PET-OMAD-S (machine-learned potential) gives HfZrRu2Sn2 (space group P-4m2) a conventional cell volume of 123.4 Å³, a number of atoms in the cell of 6 and a volume per atom of 20.56 Å³. GGA-PBEsol gives Lu3YS4Te2 (space group C2) (remark: doubtful: it relaxed to a cell whose proportions differ from the given one's by over 8%) a conventional cell volume of 554.1 Å³, a number of atoms in the cell of 20 and a volume per atom of 27.71 Å³. GGA-PBEsol gives HfSc2CaO6 (space group P-6m2) a conventional cell volume (10 atoms) of 130.6 Å³. PBE0 predicts that PbLiNaGeS4 (space group I-4) has a conventional cell volume (Z = 2) of 353.4 Å³. r²SCAN predicts that Pd4B (space group Pm-3m) has a conventional cell volume (Z = 1) of 70.20 Å³ and a volume per atom of 14.04 Å³. r2SCAN+U predicts that Al7Fe9O24 (space group P1) has a conventional cell volume (Z = 1) of 400.8 Å³. r²SCAN predicts that Ho2CF2 (space group P-3m1) has a conventional cell volume (Z = 1) of 71.45 Å³. HSE gives CaAl2O4 (space group P21/m) a conventional cell volume of 141.5 Å³ and a number of atoms in the cell of 14. PBE+D3(BJ) predicts that Cd2STe (space group P-4m2) has a conventional cell volume of 118.8 Å³, a number of formula units Z of 1 and a volume per atom of 29.71 Å³. r²SCAN predicts that W4Si8N16F (space group P-6m2) has a conventional cell volume (Z = 1) of 308.6 Å³. r²SCAN gives B7AsO12 (space group P213) a conventional cell volume of 1269 Å³ and a number of formula units Z of 4. GGA-PBEsol predicts that WZr2Hf2C5 (space group R-3m) has a conventional cell volume (hexagonal axes) of 358.3 Å³ and a number of formula units Z of 3. GGA-PBE predicts that GeSi5 (space group Imm2) has a conventional cell volume (12 atoms) of 250.9 Å³. rMS-RPBEl gives GaLaSe2 (space group P21) a conventional cell volume (8 atoms) of 202.8 Å³. MACE-MPA-0 (machine-learned potential) gives ScAsTe (space group Pnma) a conventional cell volume (Z = 4) of 272.7 Å³. BEEF-vdW predicts that MgSn2CdTe4 (space group P2/m) has a conventional cell volume of 251.0 Å³ and a number of atoms in the cell of 8. GGA-PBE gives defect chalcopyrite Ga2HgSe4 (space group I-4) a conventional cell volume of 379.3 Å³ and a number of atoms in the cell of 14. r2SCAN+U gives V2MgO6 (space group C2/c) a conventional cell volume of 486.0 Å³ and a number of atoms in the cell of 36. r²SCAN gives RbCsO (space group P2/m) a conventional cell volume (Z = 2) of 191.9 Å³ and a volume per atom of 31.98 Å³. r2SCAN+rVV10 gives Li3I2Cl (space group I-4m2) a conventional cell volume of 329.5 Å³ and a number of atoms in the cell of 12. r2SCANh gives V4CaO9 (space group P4/n) a conventional cell volume of 343.3 Å³, a number of atoms in the cell of 28 and a volume per atom of 12.26 Å³. PET-OMAD-S (machine-learned potential) predicts that Al2AuAg7Sb (space group Cm) has a conventional cell volume (22 atoms) of 376.3 Å³. r2SCAN+rVV10 predicts that CH (space group P-3m1) has a conventional cell volume of 25.25 Å³ and a number of atoms in the cell of 4. MS0 predicts that Al2PAs (space group P-4m2) has a conventional cell volume (4 atoms) of 87.25 Å³.